First-principles data

| Crystal | Space group | Theory | Cell volume V (14 atoms) [Å³] | Volume per atom [Å³] |
|---|---|---|---|---|
| SrAl2Te4 | P4/nbm | r²SCAN+rVV10 | 461.3 | 32.95 |